Simulation summary

According to DFT (r2SCAN), orthorhombic SbTa₅ (space group Cmmm) has an energy above the convex hull of 71 meV/atom, an atomisation energy per atom of 7.12 eV per atom, a total DOS at the Fermi energy of 0.67 per eV per atom, a γ_band of 9.48 mJ/(mol K²), a density ρ of 15.44 g/cm3 and a formation energy per atom including spin-orbit coupling of -0.075 eV per atom.
At the DFT (r2SCAN) level, orthorhombic In₅La₄S₁₃ (space group Pbam) shows an energy above the convex hull of 23 meV/atom, an atomisation energy per atom of 4.55 eV per atom, a total DOS at the Fermi energy of 0.12 per eV per atom, a γ_band of 6.4 mJ/(mol K²) and a density ρ of 4.91 g/cm3. In the lab, it shows a density of 4.99 g/cm³ (Nd4In5S13 type, X-ray density, X-ray diffraction).
According to DFT (r2SCAN), Mg2Cu2Si (space group C2/c) has an energy above the convex hull of 90 meV/atom, an atomisation energy per atom of 3.32 eV per atom, a total DOS at the Fermi energy of 0.26 per eV per atom, a γ_band of 3.05 mJ/(mol K²) and a density ρ of 4.42 g/cm3.
At the DFT (r2SCAN) level, CoRhAl2 (space group P4/mmm) shows an energy above the convex hull of 22 meV/atom, an atomisation energy per atom of 5.17 eV per atom, a total DOS at the Fermi energy of 0.18 per eV per atom, a γ_band of 1.68 mJ/(mol K²) and a density ρ of 7.17 g/cm3.
According to DFT (r2SCAN), Ni5CuB2 (space group Immm) has an energy above the convex hull of 86 meV/atom, an atomisation energy per atom of 5.09 eV per atom, a total DOS at the Fermi energy of 0.40 per eV per atom, a γ_band of 7.52 mJ/(mol K²) and a density ρ of 8.07 g/cm3.
At the DFT (r2SCAN) level, monoclinic CuGa₅Pd (space group C2/c) shows an energy above the convex hull of 122 meV/atom, an atomisation energy per atom of 3.29 eV per atom, a total DOS at the Fermi energy of 0.21 per eV per atom, a γ_band of 3.43 mJ/(mol K²) and a density ρ of 7.46 g/cm3.
According to DFT (r2SCAN), tetragonal Ga₃Ni₂Ru (space group P4/mmm) has an energy above the convex hull of 38 meV/atom, an atomisation energy per atom of 4.39 eV per atom, a total DOS at the Fermi energy of 0.34 per eV per atom, a γ_band of 4.74 mJ/(mol K²) and a density ρ of 9.46 g/cm3.
According to DFT (r2SCAN), monoclinic Ca₅NaO₆ (space group C2/m) has an energy above the convex hull of 70 meV/atom, an atomisation energy per atom of 5.19 eV per atom, a total DOS at the Fermi energy of 0.63 per eV per atom, a γ_band of 17.8 mJ/(mol K²) and a density ρ of 3.21 g/cm3.
At the DFT (r2SCAN) level, orthorhombic Mg₂Pt₂RhY₃Zn (space group Amm2) shows an energy above the convex hull of 17 meV/atom, an atomisation energy per atom of 4.70 eV per atom, a total DOS at the Fermi energy of 0.53 per eV per atom, a γ_band of 11.25 mJ/(mol K²), a density ρ of 7.88 g/cm3 and a formation energy per atom including spin-orbit coupling of -0.899 eV per atom.
At the DFT (r2SCAN) level, tetragonal CCaMo₂Si₂ (space group P4/mmm) shows an energy above the convex hull of 69 meV/atom, an atomisation energy per atom of 5.38 eV per atom, a total DOS at the Fermi energy of 0.43 per eV per atom, a γ_band of 6.12 mJ/(mol K²) and a density ρ of 5.24 g/cm3.
According to DFT (r2SCAN), Sr2CaSi6 (space group P6/mmm) has an energy above the convex hull of 84 meV/atom, an atomisation energy per atom of 4.08 eV per atom, a total DOS at the Fermi energy of 0.55 per eV per atom, a γ_band of 11.61 mJ/(mol K²) and a density ρ of 3.23 g/cm3.
According to DFT (r2SCAN), LaIrGa6 (space group P4/mmm) has an energy above the convex hull of 3 meV/atom, an atomisation energy per atom of 4.09 eV per atom, a total DOS at the Fermi energy of 0.34 per eV per atom, a γ_band of 6.48 mJ/(mol K²), a density ρ of 8.24 g/cm3 and a formation energy per atom including spin-orbit coupling of -0.572 eV per atom.